We ran r2SCAN+rVV10 and r2SCAN on Sr<sub>4</sub>Se<sub>3</sub>S (space group P4/mmm, tetragonal) and found that its strongest infrared line is 150 cm-1, its strongest infrared line's intensity is 881 km/mol, its total infrared intensity is 1874 km/mol and its highest polar longitudinal frequency is 259 cm-1.